{"formula": "CsBF4", "sg": "Pnma", "xc": "r²SCAN", "E_hull [meV atom⁻¹]": 0.0, "cohesive energy Ec [eV atom⁻¹]": 4.99, "calculated density [g/cc]": 3.44, "observed": "density = 3.305 g/cm³ (barite type)"}
{"formula": "TaMnSr2O6", "sg": "I4/mmm", "xc": "r²SCAN+U", "E_hull [meV atom⁻¹]": 7, "calculated density [g/cc]": 6.69, "heat of formation with spin-orbit effects included [eV atom⁻¹]": -3.085}
{"formula": "ScLiAs2O7", "sg": "C2", "xc": "r²SCAN", "E_hull [meV atom⁻¹]": 0.0, "cohesive energy Ec [eV atom⁻¹]": 4.97, "calculated density [g/cc]": 3.80}
{"formula": "CsSnSe2S", "sg": "P-1", "xc": "r²SCAN+rVV10", "E_hull [meV atom⁻¹]": 0.0, "cohesive energy Ec [eV atom⁻¹]": 3.39, "calculated density [g/cc]": 4.60, "heat of formation with spin-orbit effects included [eV atom⁻¹]": -0.847}
{"formula": "MnSiB2O6", "sg": "R-3", "xc": "r²SCAN+U", "E_hull [meV atom⁻¹]": 59, "calculated density [g/cc]": 3.84}
{"formula": "TiHgTeO6", "sg": "P-31c", "xc": "r²SCAN", "E_hull [meV atom⁻¹]": 3, "cohesive energy Ec [eV atom⁻¹]": 4.37, "calculated density [g/cc]": 6.84, "heat of formation with spin-orbit effects included [eV atom⁻¹]": -1.642}
{"formula": "Ga4MnBeSe8", "sg": "P-4", "xc": "r²SCAN", "E_hull [meV atom⁻¹]": 11, "cohesive energy Ec [eV atom⁻¹]": 3.53, "calculated density [g/cc]": 4.87}
{"formula": "C22H13BrO3", "sg": "P-1", "xc": "r²SCAN+rVV10", "E_hull [meV atom⁻¹]": 238, "cohesive energy Ec [eV atom⁻¹]": 5.47, "calculated density [g/cc]": 1.68}